Calculated properties

Crystal & Space group & Functional & Cell volume [Å³] & Number of formula units Z & Volume per atom [Å³] \\
\hline
Ca$_{3}$La$_{2}$Fe$_{2}$Nb$_{2}$As$_{2}$N$_{6}$S & I4/mmm, No. 139 & DFT-r2SCAN & 599.0 & 2 & 16.64 \\